Computed values

Crystal & Space group & Theory & Computed band-gap energy [eV] \\
\hline
ZnLaSiH & P3m1, No. 156 & HSE & 0.32 \\